First-principles data

- Tl<sub>2</sub>Pt<sub>2</sub>O<sub>7</sub> pyrochlore: r2SCAN meta-GGA DOS effective mass m<sub>d</sub>* of the conduction band 0.48 m_0, effective density of states for electrons at T = 300 K 8.4e+18 cm⁻³, energy of the next conduction band above the lowest one 1.26 eV, hole effective mass 1.8 m_0, density-of-states mass m<sub>d</sub>* for holes 3.6 m_0, effective density of states at the valence band edge at 300 K 1.7e+20 cm⁻³
- Cu<sub>7</sub>Au<sub>3</sub>Ga<sub>4</sub> (space group C2/m, no. 12): r2SCAN meta-GGA Bader partial charge averaged over Cu sites 0.03 e, Bader partial charge averaged over Au sites -0.61 e, Bader partial charge averaged over Ga sites 0.41 e